{"compound": "CsHBrCl", "space_group": "Ima2", "method": "r2SCAN+rVV10", "energy above hull [meV/atom]": 3, "cohesive energy [eV/atom]": 2.84, "density [g/cm³]": 3.30}